Simulation summary

| Formula | Symmetry | Case | Theory | Remark | Result | measured |
|---|---|---|---|---|---|---|
| PtNiNb | C2/c | - | r²SCAN | - | shortest distance from Pt to its first shell of neighbours 2.706 Å; longest distance from Pt to its first shell of neighbours 2.765 Å | - |
| RbKZn2P2 | P-3m1 | - | SCAN+rVV10 | - | hole mass (harmonic mean over directions) 0.212 m_e | - |
| cubic chromium(III) nitride | - | Cr 2p level, reference: chromium, in space group 229 | r²SCAN | - | initial state part of the shift -0.73 eV | - |
| Ru3Hf2Sb2 | R3m | - | r²SCAN | - | elastic constant (C11) 322 GPa; elastic constant (C12) 126 GPa; elastic constant (C13) 124 GPa; elastic constant (C33) 301 GPa; elastic constant (C44) 91.7 GPa; elastic constant (C14) 4.5 GPa | - |
| CrFeKCs3O8 | P3m1 | - | r2SCAN+U | - | bulk modulus 26 GPa | - |
| Bi3PdCa | Amm2 | - | r2SCAN+rVV10 | - | mean Bader charge (Ca) 1.40 e; mean Bader charge (Pd) -0.70 e; mean Bader charge (Bi) -0.23 e | - |
| GaVO3 | P63/mmc | (10-10) surface, ending in GaO2 over V2O2 | r2SCAN+U | - | surface energy 1.14 J/m² | - |
| AlCo2Si | P4/mmm | - | HSE12s | - | density of states within about 0.2 eV of the Fermi level 0.246 states/eV per atom; spin polarisation near the Fermi level -22.49 %; largest spin moment on one atom 1.174 μB | - |
| AgPd3Fe | Cmcm | - | EAM (force field) | - | shear modulus (Hill average) 49.03 GPa; Young's modulus (Hill average) 134.4 GPa; Poisson's ratio (Hill average) 0.370; longitudinal speed of sound in a polycrystal 4.650 km/s; transverse speed of sound in a polycrystal 2.111 km/s; elastic Debye temperature 290.1 K | - |
| non-crystalline B12Fe79Si9 | - | - | r²SCAN | a learned potential made the glass | density 7.154 g/cm³; mean coordination 12.275; mean bond length 2.512 Å; formation energy -0.001 eV/atom | - |
| manganese tetraboride | Pnnm | at 300 K | r²SCAN | metallic, and in good metals electrons carry most of the heat; the lattice part leaves out scattering by electrons, so may be too high | electronic thermal conductivity by Wiedemann Franz at 300 K (PBEsol) 20 W/(m K); lattice thermal conductivity 69 W/(m K); isotopically pure lattice thermal conductivity 73 W/(m K); lattice thermal conductivity in 100 nm grains 31 W/(m K); lattice thermal diffusivity 21 mm²/s; isochoric heat capacity 3.21 MJ/(m³ K); heat capacity weighted anharmonic linewidth percent of frequency 0.33 | - |
| Pd3SrO4 | Pm-3n | - | r²SCAN | - | absorption of a small sphere in water (400 to 700 nm) 20 μm²/μm³; absorption of a small sphere in water (700 to 1350 nm) 5.4 μm²/μm³ | - |
| FePSe | P21/c | - | r²SCAN | - | bulk over shear modulus 1.17; longitudinal sound speed 7.06 km/s; transverse sound speed 4.46 km/s; mean sound speed 4.91 km/s; Debye temperature 599 K; minimum lattice thermal conductivity 1.5 W/(m K) | - |
| boron nitride(010) | Fmm2 | BN-terminated, with BN beneath, from the bulk band edges | r2SCAN+rVV10 | - | surface electron affinity 1.97 eV | BN (cubic, F-43m): surface electron affinity -0.3 eV |
| V(PO4)F | P-1 | - | r2SCAN+U | - | site moments (F) -0.04 μB | - |
| SnAgSc | P63mc | indium replacing tin, 1 in 12 | WC | doubtful: it includes the strain energy of another functional's geometry | substitution energy 0.55 eV | - |
| Ag3GeI2F6 | C2/m | - | r²SCAN | - | volume 18.8 Å³ per atom | - |
| anticotunnite dilithium oxide | - | - | r²SCAN | - | bulk modulus 80 GPa | bulk modulus 188 GPa (anti-cottunite) |
| Zn2CuCsCl6 | C2/c | - | r2SCAN+rVV10 | - | volume 29.1 Å³ per atom | - |
| Tl2ThPo3 | C2/m | - | r2SCAN+rVV10 | - | field gradient Vzz (Th) -2.46 ×10²¹ V/m²; field gradient's asymmetry (Th) 0.18; quadrupole coupling size (Th) 185 MHz; highest NQR line (Th) 55.1 MHz | - |
| Ti2ZrPb3O9 | Cm | - | r²SCAN | - | largest Pockels coefficient 39.1 pm/V; largest n3r 551 pm/V; largest n3r over the permittivity along the field 8.12 pm/V | - |
| In4AuNiSr2 | Amm2 | - | r²SCAN | metallic, and in good metals electrons carry most of the heat | bulk over shear modulus 1.87; longitudinal sound speed 3.40 km/s; transverse sound speed 1.90 km/s; mean sound speed 2.11 km/s; Debye temperature 216 K; minimum lattice thermal conductivity 0.47 W/(m K) | - |
| CdK2I4 | P21/m | - | r2SCAN+rVV10 | - | nearest neighbours (Cd–I) 2.77 Å; nearest neighbours (K–I) 3.50 Å | - |
| CrGaTe3 | Pnma | - | r2SCAN+rVV10 | - | quadrupole coupling size (Cr) 3.46 MHz; highest NQR line (Cr) 1.85 MHz | - |